Formula & Space group & Method & Result \\
\hline
Ce$_2$UPu$_3$N$_6$ & C2/m, No. 12 & r2SCAN & volume of the unit cell 373.4 Å³; number of atoms in the cell 24 \\
HfFeIrIn & F-43m, No. 216 & TM & volume of the conventional unit cell 251.6 Å³; number of formula units Z 4 \\